Computed values

At the B3LYP level, Rb2ZrF6 (P-3m1) shows a calculated band gap E_g of 9.31 eV.

At the r2SCAN level, hexagonal Mg6PdIn2 (#189) shows a calculated band gap E_g of 0.00 eV.

According to r2SCAN, tetragonal Co4Pt5 (#139) has a calculated band gap E_g of 0.00 eV.

According to r²SCAN0, K2IClF2 (I4mm) has a calculated band gap E_g of 3.57 eV.